DFT results

triclinic In3Fe3Si2 (1-10) (P-1); r²SCAN; surface energy: 0.80 J/m²
tetragonal Ga2Ta3 (P4/mbm); r²SCAN; resistivity at 300 K: 17.0 μΩ cm
tetragonal CuZrP (P4/nmm); r²SCAN; formation energy: -0.92 eV per atom
orthorhombic AuCo2Y6 (Immm); r²SCAN; mean Bader charge (Y): 1.13 e; mean Bader charge (Co): -2.03 e; mean Bader charge (Au): -2.70 e
HfOTe (P4/nmm); HSE06; theoretical band gap: 1.60 eV
AlBr3 (C2/m); r²SCAN+rVV10 shifted to the HSE06 gap; refractive index at 589 nm (perpendicular to the ab plane): 1.95; refractive index at 589 nm (along a): 2.00; refractive index at 589 nm (along b): 2.00
Ba2MoF7 (P1); r²SCAN+U; mean Bader basin volume (Ba): 23.6 Å³; mean Bader basin volume (Mo): 12.6 Å³; mean Bader basin volume (F): 14.6 Å³
orthorhombic LiRb3S2 (Ibam); r²SCAN+rVV10; energy above hull: 69 meV/atom; cohesive energy: 2.96 eV/atom; density: 3.02 g/cm³